First-principles data

Within r²SCAN, BS₂ (boron disulfide) (space group Cm) is found to have a calculated Kane parameter E_p for the transition across the lowest direct bandgap of 0.01 eV. Within r²SCAN, YNi₃Ru₃P₄ (space group P6̄m2) is found to have a mean atomic volume of 13.3 Å³ per atom. Within PBEsol, LiAg₂Al (space group Fm3̄m) is found to have a D(E) averaged from about 0.2 eV below to about 0.2 eV above E_F of 0.268 states/eV per atom, an average electron speed at the Fermi level of 12.23 10⁵ m/s, a G_VRH of 37.73 GPa, an E_VRH of 98.89 GPa, a single-crystal elastic constant C11 of 109.8 GPa and a single-crystal elastic constant C12 of 75.63 GPa. ordered GeZr₀.₅Ti₀.₅O₃ (space group R3m) (-2.4% uniaxial strain along [0001]) was studied in PBE, where its strain energy per atom equals 2.694 meV atom⁻¹ and its uniaxial stress σ (positive in tension) equals -2.495 GPa.